* Pt$_2$Al$_3$ in #194: DFT-PBE unit cell volume 174.3 Å³, number of atoms in the cell 10
* IrNiSi$_4$ in #166: DFT (LDA) volume of the conventional unit cell (hexagonal axes, Z = 3) 251.7 Å³
* Zn$_4$AlVO$_8$ in #10: SevenNet-l3i5 (machine-learned potential) unit cell volume (Z = 1) 148.4 Å³
* KTiF$_2$Cl$_2$ in #123: DFT-PBEsol volume of the unit cell (Z = 1) 123.7 Å³
* Ti5TaAl4 in P4/mmm: DFT-r2SCAN volume of the conventional unit cell 165.0 Å³, number of atoms in the cell 10
* CaZrSb in #129: r²SCAN+SOC cell volume (Z = 2) 160.5 Å³
* LaGeNO2 in Imma: DFT-PBEsol cell volume V 229.8 Å³, number of formula units Z 4, volume per atom 11.49 Å³
* HgTeSe2 in C2/m: r²SCAN+rVV10 volume of the unit cell 219.1 Å³, number of atoms in the cell 8